First-principles data

- epsilon-zirconium dihydride (No. 139): DFT (r2SCAN) unit-cell volume 54.91 Å³, number of atoms in the cell 6, volume per atom 9.151 Å³
- ScInGaCrO6 (No. 146): DFT (PBEsol) unit cell volume (hexagonal axes) 325.1 Å³, number of formula units Z 3
- RbK2LiCl4 (No. 63): r²SCAN+rVV10 volume of the conventional unit cell 930.2 Å³, number of atoms in the cell 32
- FeAs4 (No. 12): MACE-MPA-0 (machine-learned potential) volume of the unit cell (Z = 2) 185.2 Å³, volume per atom 18.52 Å³
- BaHg (No. 221): DFT (PBE) cell volume (Z = 1) 75.14 Å³, volume per atom 37.57 Å³
- SnGe (No. 164): DFT (r2SCAN) unit cell volume 116.0 Å³, number of formula units Z 2
- AlVO4 (aluminum orthovanadate) (No. 216): DFT (PBEsol) conventional cell volume 506.4 Å³, number of formula units Z 4, volume per atom 21.10 Å³
- AgCu2Al2 (R3m): DFT (PBE) cell volume (hexagonal axes, Z = 3) 220.6 Å³
- CsFeVSe4 (I-4): DFT (r2SCAN) cell volume (14 atoms) 426.3 Å³
- Mg2SSe (No. 160): DFT (PBE) cell volume V (hexagonal axes) 298.9 Å³, number of formula units Z 3
- Ta2NbRe (No. 225): TPSS unit cell volume 270.6 Å³, number of formula units Z 4
- Tl2CdCl4 (No. 11): r²SCAN+rVV10 conventional cell volume 419.3 Å³, number of atoms in the cell 14
- MgAl2ZrO6 (P-3m1): SevenNet-0 (machine-learned potential) unit cell volume (10 atoms) 108.5 Å³
- SrBaSSe (R3m): optB88-vdW volume of the conventional unit cell (hexagonal axes) 379.7 Å³, number of atoms in the cell 12
- NaAgS (No. 216): hybrid DFT (HSE06) cell volume V 250.2 Å³, number of atoms in the cell 12
- ZrS2 (zirconium(IV) sulfide) (No. 227): MACE-MPA-0+D3(BJ) (machine-learned potential) volume of the conventional unit cell (Z = 16) 1101 Å³
- AgH4C2N3Te2 (No. 14): DFT-LDA conventional cell volume 711.7 Å³, number of atoms in the cell 48
- ordered Mg3Ga0.5Al0.5 (No. 123): OFR2 unit cell volume 158.9 Å³, number of atoms in the cell 8
- LiCo3S4 (I-42m): DFT (r2SCAN) volume of the unit cell 288.2 Å³, number of atoms in the cell 16
- TaWN2 (P3m1): DFT (PBE) conventional cell volume 100.6 Å³, number of atoms in the cell 8
- Sr2Ni2Sn (No. 15): DFT (PBE) volume of the unit cell 475.2 Å³, number of formula units Z 4
- Ba2CaF6 (No. 139): hybrid DFT (HSE06) volume of the conventional unit cell 311.6 Å³, number of formula units Z 2
- NiFe (No. 187): r²SCAN+rVV10 unit cell volume 22.04 Å³, number of formula units Z 1
- LiYSiO4 (Cc): DFT (r2SCAN) unit cell volume (28 atoms) 309.7 Å³, volume per atom 11.06 Å³